First-principles data

Compound, Method, Remark, Result
crystalline Ti3Ir on amorphous ZrO2 with 2 O/nm² between them, r²SCAN, a learned potential made the glass; this method failed its lab check, effective work function (EWF) 3.603 eV
Ca3Ti/a-HfO2, r²SCAN, a learned potential made the glass; this method failed a lab check: effective work function on HfO₂, effective work function (EWF) 3.23 eV
"crystalline ScVN2/a-HfO2, with 7 O/nm² at the interface", r²SCAN, a learned potential made the glass; this method failed its lab check, effective work function (EWF) 5.321 eV
Be/a-HfO2, r²SCAN, a learned potential made the glass; this method failed a lab check: effective work function on HfO₂, effective work function (EWF) 3.50 eV
"largely disordered BeZn/a-ZrO2, with 7 O/nm² at the interface", r²SCAN, a learned potential made the glass; this method failed its lab check, effective work function (EWF) 3.637 eV
Cu3W/a-ZrO2, r²SCAN, a learned potential made the glass; this method failed a lab check: effective work function on HfO₂, effective work function (EWF) 4.036 eV
largely disordered Ba3Zr/a-Al2O3, r²SCAN, a learned potential made the glass; this method failed its lab check, effective work function (EWF) 2.691 eV
"largely disordered AlPd/a-Al2O3, with 7 O/nm² at the interface", r²SCAN, a learned potential made the glass; this method failed its lab check, effective work function (EWF) 4.560 eV
largely disordered HfPt on amorphous HfSiO4 with 7 O/nm² between them, r²SCAN, a learned potential made the glass; this method failed its lab check, effective work function (EWF) 4.214 eV
TaSi3 on amorphous Al2O3, r²SCAN, a learned potential made the glass; this method failed a lab check: effective work function on HfO₂, effective work function (EWF) 4.147 eV
Zn3La on amorphous SiO2, r²SCAN, a learned potential made the glass, effective work function (EWF) 3.26 eV; separated-electrode WF 2.55 eV; unrelaxed work of separation 1.63 J/m^2
Ta3Zr on amorphous SiO2, r²SCAN, a learned potential made the glass, effective work function (EWF) 3.686 eV; separated-electrode WF 3.490 eV